Computed values

SnInAgO4 (I-4, No. 82) was studied in r²SCAN+D3(BJ) (remark: doubtful: it relaxed to a cell whose proportions differ from the given one's by over 8%), where its formation energy equals -1.18 eV per atom.
Sr2Pt4CuAl3 (P-4m2) was studied in r2SCAN, where its formation energy equals -0.93 eV per atom.